Simulation summary

formula  space group  case  functional  remark  static dielectric constant  observed
Y2IrO6  P21/c  -  r2SCAN and HSE06  -  16.0  -
Ga2SSe2  Cc  -  PBEsol  -  11.5  -
Ba2O6SbYb  Fm-3m  -  r2SCAN and PBEsol+U  -  21.0  -
AgAlMg2Se4  I-42m  -  r2SCAN and r2SCAN+rVV10  -  7.3  -
Ba2O7Si2Zn  C2/c  -  B3LYP  -  9.5  static permittivity = 7.5 (ceramic, at microwave frequency)
MgCdS2  Pc  -  PBEsol  -  10.1  -
CrMg14MnO16  Pmmm  -  r2SCAN+U and HSE06  -  10.7  -
AuCsKP  P21/m  -  r2SCAN+D3(BJ)-ATM  doubtful  11.8  -
As4CsH4Rb3  P1  -  PBEsol  doubtful: it relaxed to a cell whose proportions differ from the given one's by over 8%  8.6  -
AgO6SnTe  C2/c  -  r2SCAN and HSE06  -  10.6  -
corundum-type In2O3  -  +0.75% isotropic strain within the (11-20) plane  r2SCAN  -  12.3  -
O6ScV2  Cm  -  r2SCAN+U, with HSE06's ε∞  -  29.4  -
B3 AlSb  -  -  HSEsol  -  11.3  static permittivity = 11 (300 K)
InO19Ta7  P-6c2  -  r2SCAN  -  49.0  -
InS6ScY2  R3  -  r2SCAN  -  18.4  -
chalcopyrite As2BeSn  -  -  r2SCAN  -  13.3  -